Calculated properties

* Li3MgNi3RuO8 (space group Cmm2): r²SCAN+U magnetic moment per formula unit 0.00 μB
* MgInSi (space group P-1): r2SCAN magnetic moment 0.00 μB/formula unit
* monoclinic Fe6CoNi2Pd3 (space group C2/m): PBEsol+SOC (remark: another spin order may be lower) net magnetisation per formula unit 19.89 Bohr magnetons
* orthorhombic YCu4Al (space group Cmmm): r2SCAN total magnetic moment per formula unit 0.00 μB
* L10 NiFe (space group P4/mmm): r2SCAN net moment 3.42 μB/formula unit
* CaAcV2O6 (space group Imm2): r2SCAN magnetic moment per formula unit 0.00 μB
* monoclinic Fe3Ni8 (space group C2/m): r2SCAN net magnetic moment 14.42 μB per formula unit
* orthorhombic MnFe6Ni (space group Pmm2): r2SCAN (remark: another spin order may be lower) net magnetic moment 20.52 μB/formula unit
* KNb3S6 (space group P-3m1): r2SCAN (remark: the magnetic order is undecided) total magnetic moment 0.52 μB/formula unit
* T′-Sm2CuO4 (space group I4/mmm): WC (remark: other calculations of this phase find no net moment) magnetic moment 9.80 μB/formula unit
* NaCaBiO4 (space group Imma): HSE06 magnetic moment 0.00 μB per formula unit
* orthorhombic Ca2Sn: r2SCAN magnetic moment per formula unit 0.00 μB
* triclinic Lu4O5 (space group P-1): r2SCAN (remark: the magnetic order is undecided) total spin moment 0.25 μB/formula unit
* orthorhombic CaNi3O6 (space group Cmcm): r²SCAN+rVV10 magnetic moment 0.00 μB per formula unit
* tetragonal K2BaMnS4 (space group I-42m): PBE net magnetic moment 0.00 μB/formula unit
* rhombohedral MgMnZr2O6 (space group R3): r2SCAN net magnetic moment 0.00 μB/formula unit
* rhombohedral perovskite BiAlO3: r²SCAN+rVV10 net magnetic moment 0.00 μB per formula unit
* tetragonal BiSe (space group I4/mmm): vdW-DF3-opt2 total magnetic moment 0.00 μB/formula unit
* tetragonal EuPt2S2Se (space group P4_12_12): PBE+U (remark: another spin order may be lower) magnetic moment 7.00 μB/formula unit
* SrCaRu2O6 (space group I-42m): RPBE (remark: another spin order may be lower) total spin moment 3.89 μB/formula unit
* V2NbWO8 (space group Imm2): PBEsol (remark: another spin order may be lower) magnetic moment 4.11 μB/formula unit
* orthorhombic Cs2VF6 (space group Cmcm): r²SCAN+U (remark: the magnetic order is undecided) magnetic moment 1.00 μB per formula unit
* orthorhombic Ba6In5 (space group Immm): r2SCAN total magnetic moment 1.01 μB/formula unit
* tetragonal MgAl4Sb5 (space group I-4): r2SCAN net moment per formula unit 0.00 μB
* cubic Sn7O8 (space group F-43m): r2SCAN net magnetisation per formula unit 0.00 Bohr magnetons
* triclinic Cu6Ga6Te5Se7 (space group P1): r²SCAN+rVV10 total magnetic moment 0.00 μB per formula unit
* tetragonal Th2PON (space group I-4m2): HSE06 magnetic moment 0.00 μB/formula unit
* O3-type NaCrO2: r²SCAN+U total magnetic moment per formula unit 0.00 μB
* CaLa2GeO6 (space group P21/c): PBE net magnetisation per formula unit 0.00 Bohr magnetons
* trigonal YSc2S3 (space group P-3m1): r2SCAN total magnetic moment 0.00 μB/formula unit
* Zn2VSe4 (space group I-4): PBEsol (remark: another spin order may be lower) total spin moment 1.00 μB/formula unit
* rhombohedral Sn2Te3 (space group R-3m): rev-vdW-DF2 net moment 0.00 μB/formula unit